{"compound": "TaV14W", "space_group": "Cmmm", "method": "r²SCAN", "⟨V_Bader⟩(Ta) [Å3]": 18.3, "⟨V_Bader⟩(V) [Å3]": 13.0, "⟨V_Bader⟩(W) [Å3]": 21.4}
{"compound": "Cr4Mn2Ga3N3", "space_group": "C2/c", "method": "HSE", "calculated band gap [eV]": 0.00}
{"compound": "CuGa3As2Se2", "space_group": "P-4m2", "system": "F_Se center", "method": "r2SCAN with HSE06 band edges", "E(1+/1−) - E_VBM [eV]": 0.81, "E_CBM - E(1+/1−) [eV]": 0.16}
{"compound": "MoTeO6", "space_group": "P2_1/c", "method": "r2SCANh", "ΔE_f [eV/atom]": -1.46}
{"compound": "Ni5In2", "space_group": "Cccm", "system": "(001) plane strained biaxially by +3%", "method": "r2SCAN+rVV10", "density of electronic states g(E) within roughly 0.4 eV on either side of the Fermi level [states/eV per atom]": 1.000, "strain-induced change in total energy [meV atom⁻¹]": 18.76, "avg. in-plane stress (+ = tension) [GPa]": 7.431}
{"compound": "Hf2BSe", "space_group": "R3m", "method": "GGA-PBEsol", "volume per atom [Å^3/atom]": 16.5}
{"compound": "K6TlF12", "space_group": "R-3", "method": "r²SCAN", "V_zz(K) [×10²¹ V/m²]": 1.89, "quadrupole asymmetry parameter for potassium": 0.35, "absolute value of the nuclear quadrupole coupling constant of potassium [MHz]": 2.76, "highest-frequency K NQR line [MHz]": 1.41, "V_zz(Tl) [×10²¹ V/m²]": 12.1, "quadrupole asymmetry parameter for thallium": 0.00}
{"compound": "Ba3Sc2Bi4", "space_group": "C2/m", "method": "r2SCAN+rVV10", "solar absorptance α_s (opaque) [%]": 65, "luminous transmittance T_lum for a 10 nm thin film [%]": 40, "width of the energy range where the principal components of Re ε differ in sign [eV]": 0.00, "mean imaginary part of the interband dielectric function from 800 to 2500 nm": 4.8}